Compound  Space group  System  Functional  Remark  Result
Hf4ZnC2S  P-6m2  -  r2SCAN  -  absorptive part of the interband relative permittivity at 3 eV 9.7; absorptive part of the interband relative permittivity at 5 eV 7.0
molybdenum monocarbide (10-10) contact to strontium nitride iodide (0001)  -  -  r2SCAN+rVV10 with HSE06 band edges  this method failed a lab check: a barrier's change between two metals on one substrate  Schottky barrier Φ$_{n}$ 1.88 eV; Schottky barrier Φ$_{p}$ 0.92 eV
ORuZr$_{3}$  Cmcm  -  r2SCAN  -  middle principal plasma frequency normalised by the highest 0.87; solar absorptivity of a planar surface 45 %; visible light transmittance of a film 10 nm thick 23 %; quasi-static Q$_{LSPR}$ (−ε$_{1}$/ε$_{2}$) at 633 nm 0.00; spectral reflectance at 633 nm 52 %; 633 nm reflectivity contrast between light polarizations 11 points
FInMoO$_{4}$  C2/m  +3% uniaxial strain parallel to [001]  PBEsol  -  volume 17.7 A^3/atom
CuIrLaZn  R3m  at the lattice parameters of SrIrCuZn  HSE06  -  wavenumber of the lowest-lying optical phonon at the Brillouin zone centre (negative if imaginary) 62.02 cm^-1
CaBi2S4  R-3m  -  PET-MAD-S 1.6+D3(BJ) (machine-learned potential)  -  C44 22.63 GPa; polycrystalline Poisson's ratio ν (Hill average) 0.238
Cu$_{16}$FeO$_{32}$Y$_{7}$  C2  -  r2SCAN+U  -  volume 10.7 A^3/atom
Hf$_{2}$SbZr  Cmcm  -  r2SCAN  -  5p-projected electron count per Sb site in the occupied bands 3.6; DOS-weighted average of E − E$_{F}$ over occupied Sb 5p states -3.93 eV
InO$_{8}$P$_{2}$Y  I-4m2  -  r2SCAN  -  rms vibrational amplitude of oxygen in the c direction at 298 K 0.073 angstrom; rms displacement of O perpendicular to c at 298 K 0.090 angstrom
N$_{4}$Ti$_{3}$Zn  R3m  -  r2SCAN  -  net magnetization 0.00 μB/atom
AISe  R-3m  -  HSE06+SOC  -  N$_{v}$ at 300 K 1.9e+20 cm^-3
Ir$_{4}$NbZn$_{3}$  P4/mmm  -  r2SCAN  -  average partial charge on niobium by Bader partitioning 1.64 e; average partial charge on iridium by Bader partitioning -0.84 e; average partial charge on zinc by Bader partitioning 0.58 e
CsAgHfTe3  P21/m  Nb on Hf's site  r2SCAN+rVV10 with HSE06 band edges  -  charge-state transition level (-1/0) referenced to the VBM 0.67 eV; charge-state transition level (-1/0) under the CBM 0.10 eV
O$_{2}$RbSc  -  (110) thin film, ~10 Å thick, indexed on the ordered crystal's axes  SCAN+rVV10  -  calculated minimum vertical band gap 3.168 eV
ZrP2  Pnma  holes  r2SCAN+SOC  The undoped crystal's own electrons and holes change the coefficient by 10 μV/K or more up to 10²¹ per cm³ at 300 K, up to 10²¹ at 600 K and up to 10²¹ at 900 K, and the second set's often at heavier doping and lower temperature too. Those values, of which some even have their sign reversed, hang on the overlap, and on giving electrons and holes the same relaxation time. r2SCAN can close a real gap. HSE06 gives these bands no gap  absolute Seebeck coefficient S(T = 900 K) at doping level N = 1e+18 cm⁻³ -14 uV/K; absolute Seebeck coefficient S(T = 900 K) at doping level N = 1e+19 cm⁻³ -14 uV/K; absolute Seebeck coefficient S(T = 900 K) at doping level N = 1e+20 cm⁻³ -13 uV/K; absolute Seebeck coefficient S(T = 900 K) at doping level N = 1e+21 cm⁻³ 2 uV/K
pyrite-type GeN$_{2}$  Pa-3  Cl$_{N}$ center, 12.5% Cl doping  PBEsol  -  calculated width of the largest electronic gap close to E$_{F}$ 0.884 eV; calculated electronic gap between occupied and empty levels 0.884 eV